self-consistent phonons (a learned potential corrected by r2SCAN, on DFT's structure as the potential relaxed it when warm) gives BiSn₄PTe₄ (space group R3m, no. 160) an anharmonicity σ, without zero-point motion, at 300 K by SCPH in a potential corrected to r2SCAN of 0.38, a static frequency of the softest mode that doubles the cell at 300 K by SCPH in a potential corrected to r2SCAN of -7 cm⁻¹, a static frequency of the lowest optical mode at Γ at 300 K by SCPH in a potential corrected to r2SCAN of -6 cm⁻¹, a lowest static frequency in the superlattice at 300 K by SCPH in a potential corrected to r2SCAN of -7 cm⁻¹, a vibrational entropy at 300 K by SCPH in a potential corrected to r2SCAN of 491 J/(mol K) and a vibrational free energy at 300 K by SCPH in a potential corrected to r2SCAN of -75.1 meV per atom.